Crystal & Theory & Remark & Result \\
\hline
I-42d ZnSiAs2(100) on P4/nmm CaHI(001) & r2SCAN+rVV10 with HSE06 band edges & - & valence band step from CaHI to ZnSiAs$_{2}$ 1.26 eV; conduction band step from CaHI to ZnSiAs$_{2}$ -0.958 eV \\
film of CuBr (100) (F$\bar{4}$3m) on InGaP$_{2}$ (001) (P$\bar{4}$m2) [zincblende (100)], coincidence cell 4 & HSE06 & not checked against measurements & valence band step from InGaP$_{2}$ to CuBr 0.52 eV; conduction band step from InGaP$_{2}$ to CuBr 0.91 eV \\
film of AgGaSe$_{2}$ (110) (I$\bar{4}$2d) on CdSiAs$_{2}$ (110) (I$\bar{4}$2d) & r2SCAN+rVV10 with HSE06 band edges & not checked against measurements & valence band step from CdSiAs$_{2}$ to AgGaSe$_{2}$ -0.46 eV; conduction band step from CdSiAs$_{2}$ to AgGaSe$_{2}$ -0.53 eV \\
film of Ag$_{2}$SO$_{4}$ (001) (Fddd) on Tl$_{2}$BeF$_{4}$ (100) (Pnma) & r2SCAN+rVV10 with HSE06 band edges & - & valence band step from Tl$_{2}$BeF$_{4}$ to Ag$_{2}$SO$_{4}$ 0.83 eV; conduction band step from Tl$_{2}$BeF$_{4}$ to Ag$_{2}$SO$_{4}$ -1.08 eV \\